Calculations on monoclinic rubidium copper sulfide (RbCu₃S₂) (C2/m) with r2SCAN + spin-orbit coupling (remark: The undoped crystal's own electrons and holes change the coefficient by 10 μV/K or more up to 10¹⁹ per cm³ at 900 K, and the second set's often at heavier doping and lower temperature too. Those values hang on the gap, and on giving electrons and holes the same relaxation time. r2SCAN usually makes a gap too narrow. HSE06 gives these bands a gap of 1.54 eV) yield a largest principal value of the undoped σ/τ tensor at 600 K of 0.0049 ×10¹⁸ per Ω m s, a largest principal value of the undoped σ/τ tensor at 900 K of 0.098 ×10¹⁸ per Ω m s, a σ_2/τ (undoped, 600 K) of 0.0031 ×10¹⁸ per Ω m s, a σ_2/τ (undoped, 900 K) of 0.066 ×10¹⁸ per Ω m s, an undoped σ/τ along the least conducting axis at 600 K of 0.0026 ×10¹⁸ per Ω m s and an undoped σ/τ along the least conducting axis at 900 K of 0.058 ×10¹⁸ per Ω m s.
With TPSS, we obtain for orthorhombic ordered Sn₀.₅Ge₀.₅O₂ (Cmmm) (+2.4% biaxial strain in the (100) plane) a cell volume per atom of 11.3 Å^3/atom.
Calculations on rhombohedral ordered In₀.₇₅Ga₀.₂₅Se (R3m) (+2% biaxial strain in the (0001) plane, other dimensions held) with r2SCAN+D3(BJ) yield a computed E_g^dir of 0.477 eV.
With r2SCAN+U, we obtain for orthorhombic barium cobalt ruthenium oxide (Ba₃CoRu₂O₉) (Cmcm) a magnetization M of 0.00 Bohr magnetons per atom.
Calculations on amorphous germanium-selenium-sulfur (5 at.% Ge, 24 at.% Se and 71 at.% S) with r2SCAN+rVV10 (remark: a learned potential made the glass; its conductivities tend to be high) yield an amorphous limit of thermal conductivity (Cahill–Pohl) at 300 K of 0.28 W m-1 K-1, a high-temperature minimum thermal conductivity (Cahill model) of 0.29 W m-1 K-1, a v_L of 2.32 km/s and a transverse acoustic velocity of 1.23 km/s.
Calculations on orthorhombic yttrium dititanate (Y₂Ti₂O₇) (Cmc2₁) with r2SCAN + spin-orbit coupling yield a spin-splitting energy ΔE (VB) of 1 meV and a spin-splitting energy ΔE (CB) of 0.00 meV.
With r2SCAN with HSE06 band edges, we obtain for a film of PbZn on amorphous Al₂O₃ (remark: a learned potential made the glass; doubtful) a p-type barrier height of 4.338 eV.
With r²SCAN, we obtain for Ga2AlPAs2 (Imm2) a unit-cell parameter a of 3.961 Å, a unit cell dimension b of 3.962 Å, a unit-cell edge length c of 16.79 Å, a density ρ of 4.377 g/cm^3 and an avg. NN distance r_NN of 2.416 Å.
With HSE06, we obtain for tetragonal Cu1 Ga3 P2 Te2 (P4̄m2) an E_form of -0.43 eV per atom.
With r²SCAN, we obtain for MgGeB2O6 (C2/c) an electron effective mass for density of states calculations of 0.55 mₑ, an effective density of states in the conduction band at 300 K of 1e+19 cm⁻³, an energy of the next conduction band above the lowest one of 1.40 eV, an effective mass of holes of 2.7 mₑ, a m*_DOS,h of 3.1 mₑ and a N_v at 300 K of 1.3e+20 cm⁻³.
Calculations on rhombohedral intermetallic PdPt₂Bi₂ (R3̄m) with r²SCAN (remark: metallic, and in good metals electrons carry most of the heat) yield a B/G of 4.24, a longitudinal wave speed c_L of 3.33 km/s, a transverse acoustic velocity of 1.41 km/s, an average sound velocity of 1.59 km/s, a Debye temperature θ_D of 171 K and a minimum phonon thermal conductivity of 0.44 W m-1 K-1.
Calculations on VOF (P21) with r2SCAN+U yield a ∂E_g/∂p of -9.5 meV/GPa, a computed bandgap volume deformation potential α_V of 1.59 eV, a computed volume deformation potential of the minimum direct band gap of 1.59 eV, a logarithmic volume derivative of the magnetic moment of 0.15 and a hydrostatic bulk modulus of 166 GPa.
With PET-OMAD-S (machine-learned potential), we obtain for tetragonal barium germanide (Ba₄Ge) (I4/m) a modulus of rigidity (Hill average) of 6.96 GPa, an E_VRH of 17.15 GPa, an elastic stiffness constant C11 of 14.45 GPa, an elastic stiffness constant C12 of 9.53 GPa, an elastic stiffness constant C13 of 4.06 GPa and an elastic stiffness constant C33 of 34.60 GPa.
Calculations on tetragonal barium strontium titanium oxide (BaSr₂Ti₂O₇) (I4/mmm) with r²SCAN yield a ΔE(VB1–VB2) of 0.00 eV.
With r²SCAN, we obtain for Zr6CO2N3 (C2/m) a compression modulus of 230 GPa.
Calculations on a-Zr₂₂.₁Ti₇.₅Bi₄.₄O₆₅.₉ with r2SCAN+rVV10 (remark: a learned potential made the glass) yield an average Bi Born effective charge Z* of 4.50 e, an average O Born effective charge Z* of -2.64 e, an average Ti Born effective charge Z* of 4.80 e and an average Zr Born effective charge Z* of 5.32 e.
Calculations on rhombohedral europium nickel sulfide (EuNi₆S₈) (R3̄) with r²SCAN yield a Fermi-level DOS projected onto Eu 5d orbitals (per eV per Eu atom) of 0.13, a Fermi-level DOS projected onto Eu 4f orbitals (per eV per Eu atom) of 0.64, a Fermi-level DOS projected onto Ni 3d orbitals (per eV per Ni atom) of 0.52 and a Fermi-level DOS projected onto S 3p orbitals (per eV per S atom) of 0.22.
With r²SCAN, we obtain for Ca3Th2ZrP6 (C2/m) an abs(C_Q) for Zr of 1.74 MHz and a maximum zirconium nuclear quadrupole resonance (NQR) frequency of 0.467 MHz.
Calculations on monoclinic magnesium cobalt sulfide (MgCoS₂) (P2₁/c) with r2SCAN+rVV10 yield an E_form of -0.96 eV per atom.
Calculations on hexagonal C2 Ga1 Nb4 P1 (P6̄m2) with PET-OMAD-S (machine-learned potential) yield a cell volume per atom of 13.8 Å^3/atom.
Calculations on hexagonal intermetallic Sc₆MnAl₂ (P6̄2m) with r²SCAN yield a saturation magnetic polarisation J_s of 0.064 T and a DOS spin polarization at E_F of -15 %.
With r2SCAN+U, we obtain for monoclinic Co3 F1 O5 (P2/m) a computed band gap E_g of 0.00 eV.
Calculations on inverse perovskite Ca₃TlN with the bands' velocities (r2SCAN, with PBEsol's spin-orbit correction) yield an ω_p (r2SCAN + SOC correction, if any) of 3.01 eV.
Calculations on 413 MAX phase AlTi₄N₃(0001) on monoclinic MgGeO₃(110) with r2SCAN+rVV10 (remark: this method failed a lab check: work of separation) yield an ideal work of separation of 3.14 J/m^2.